Within r²SCAN+rVV10, S$_{4}$Se$_{2}$TiW$_{2}$ in P3m1 is found to have a real part of the dielectric function at 633 nm of 11 and an Im(ε) at 633 nm of 3.9.